Compound  Space group  Functional  Result
RbLaTe2O8  C2/c  DFT-r2SCAN  Rb 4p orbital occupancy per atom 6.0; DOS-weighted average of E − E_VBM over occupied Rb 4p states -8.15 eV; La 5d orbital occupancy per atom 1.1; DOS-weighted average of E − E_VBM over occupied La 5d states -2.65 eV; La 4f orbital occupancy per atom 0.2; DOS-weighted average of E − E_VBM over occupied La 4f states -1.60 eV
stannite SnMnCu2Se4  -  DFT-r2SCAN  Sn 5p orbital occupancy per atom 2.0; Se 4p orbital occupancy per atom 4.8; DOS-weighted average of E − E_VBM over occupied Se 4p states -3.67 eV
orthorhombic Al6Ru5Ge  Immm, No. 71  DFT-r2SCAN  Ru 4d orbital occupancy per atom 7.7; centroid of the occupied Ru 4d PDOS (E_F = 0) -2.70 eV; Al 3p orbital occupancy per atom 2.0; centroid of the occupied Al 3p PDOS (E_F = 0) -4.52 eV; Ge 4s orbital occupancy per atom 1.3; centroid of the occupied Ge 4s PDOS (E_F = 0) -9.40 eV
orthorhombic BiRaO2Br  Cmcm, No. 63  r2SCAN+rVV10  Bi 6s orbital occupancy per atom 1.6; DOS-weighted average of E − E_VBM over occupied Bi 6s states -8.26 eV; Bi 6p orbital occupancy per atom 1.5; DOS-weighted average of E − E_VBM over occupied Bi 6p states -2.93 eV; O 2p orbital occupancy per atom 5.1; DOS-weighted average of E − E_VBM over occupied O 2p states -1.90 eV
monoclinic Mn5LaSr4O13  P2/m, No. 10  r2SCAN+U  O 2p orbital occupancy per atom 5.1; DOS-weighted average of E − E_VBM over occupied O 2p states -3.09 eV
thorutite (Ti2ThO6)  -  DFT-r2SCAN  O 2p orbital occupancy per atom 4.8; DOS-weighted average of E − E_VBM over occupied O 2p states -2.03 eV
monoclinic TcRb2I4Cl2  C2/m, No. 12  r2SCAN+rVV10  Cl 3p orbital occupancy per atom 5.5; DOS-weighted average of E − E_VBM over occupied Cl 3p states -2.78 eV
cubic AgCu4La  F-43m, No. 216  DFT-r2SCAN  Ag 4d orbital occupancy per atom 9.7; centroid of the occupied Ag 4d PDOS (E_F = 0) -5.00 eV